1. CuCrP2S6 (P21/c): r²SCAN+rVV10 elastic stiffness constant C44 9.2 GPa, elastic stiffness constant C55 8.8 GPa, elastic stiffness constant C66 45.3 GPa, elastic stiffness constant C15 0.2 GPa, elastic stiffness constant C25 -1.1 GPa, elastic stiffness constant C35 -0.6 GPa
2. double perovskite Cs2AgAsBr6: r²SCAN+rVV10 electric field gradient Vzz at Cs 0.00 ×10²¹ V/m², electric field gradient Vzz at Ag 0.00 ×10²¹ V/m², electric field gradient Vzz at As 0.00 ×10²¹ V/m², electric field gradient Vzz at Br 37.4 ×10²¹ V/m², bromine electric field gradient (EFG) asymmetry parameter 0.00, absolute value of eQV_zz/h at the bromine nucleus 280 MHz